P4/mmm MnPt(110) on I4/mcm Cr5B3(001) by r²SCAN+rVV10 → work of separation 5.60 J/m^2, minimum atom–atom distance between film and substrate 2.47 angstrom, contact potential difference Φ(MnPt) − Φ(Cr5B3) 0.24 eV
Li4PbCoO6 in C2 by HSE06 → size of the largest magnetic moment inside any cobalt atomic sphere 1.07 μB
CsAuS in Cmcm by HSE06 → computed bandgap energy 2.72 eV
BaLa4Cu5O12 in P4/m by r2SCAN → stiffness matrix element C16 -13.0 GPa
AgNiSe2 in R-3m by r2SCAN → intensity reflection coefficient at 450 nm 42 %, intensity reflection coefficient at 550 nm 50 %, intensity reflection coefficient at 633 nm 54 %, intensity reflection coefficient at 650 nm 54 %
KCuZrS3 in Cmcm, substitutional Mg on the Cu site by DD-RSH-CAM → donor level (0/+) above Ev 1.89 eV, donor level (0/+) below Ec 0.01 eV
KCl2 in I4/mmm, using the RbCl2 cell parameters by HSE06 → computed bandgap energy 4.46 eV
C4H16B5NO11 in P1, (001) plane strained biaxially by +1.5%, remaining dimensions unchanged by r²SCAN+rVV10 (remark: doubtful: the cell isn't fully relaxed) → direction-averaged in-plane stress σip (positive for tension) 0.656 GPa
Sr2CaAg3Sn4 in P-4m2 by r2SCAN → absorption cross section per particle volume (C_abs/V) for a small sphere immersed in water, 400 to 700 nm 24 μm²/μm³, absorption cross section per particle volume (C_abs/V) for a small sphere immersed in water, 700 to 1350 nm 5.2 μm²/μm³
SiO2 (silicon(IV) oxide) in I-4 by r2SCAN → me* in the ab plane 0.58 m₀, effective electron mass in the c direction 0.57 m₀; vs experimental value: SiO2 (amorphous): electron mass 0.5 m_e (film, tunnelling effective mass, thermally grown thin oxide, Fowler-Nordheim tunnelling)
IrPd3B2 in C2/m by r2SCAN → colour parameter L* 77, redness (a*) 1, colour coordinate b* 3, C* (CIELAB color) 3
YCu3Zn in I4mm by r2SCAN → mean atomic volume 16.1 Å^3/atom
B–N glass (76 at.% B and 24 at.% N, 2.393 g/cc) by r²SCAN+rVV10 (remark: a learned potential made the glass; this method failed its lab check; its conductivities tend to be low) → vibrational thermal conductivity at 100 K in the Allen–Feldman model 0.477 W/mK, vibrational thermal conductivity at 150 K in the Allen–Feldman model 0.852 W/mK, vibrational thermal conductivity at 200 K in the Allen–Feldman model 1.20 W/mK, vibrational thermal conductivity at 250 K in the Allen–Feldman model 1.49 W/mK, vibrational thermal conductivity at 400 K in the Allen–Feldman model 2.03 W/mK, vibrational thermal conductivity at 500 K in the Allen–Feldman model 2.23 W/mK
Cs3Nb5O14 in P31m by r2SCAN → electron effective mass 1.60 m₀
ordered RuGe0.125Si0.875 in P4/mmm by MS-B86bl → electronic density of states near the Fermi level (within about 0.4 eV) 0.151 states/eV per atom
NaTa3O8 in Ibam, O interstitial, in the growth limit that most favours this defect by r²SCAN with HSE06 band edges → formation energy E_f of the defect with charge +3 for a Fermi level at the top of the valence band 0.21 eV, formation energy E_f of the defect with charge +2 for a Fermi level at the top of the valence band 0.74 eV, formation energy E_f of the defect with charge +1 for a Fermi level at the top of the valence band 1.79 eV, formation energy E_f of the defect with charge 0 for a Fermi level at the top of the valence band 2.60 eV, formation energy E_f of the defect with charge -1 for a Fermi level at the top of the valence band 6.28 eV, formation energy E_f of the defect with charge -2 for a Fermi level at the top of the valence band 8.30 eV